PBEsol predicts that YCuO3 [Pm-3m] has a unit cell volume of 52.11 Å³ and a number of atoms in the cell of 5.